NbO/3C-SiC (110) Schottky junction by r²SCAN => interface energy 0.37 J/m²
Ni$_{2}$Si/Si (110) Schottky junction by r²SCAN => interface energy 1.03 J/m²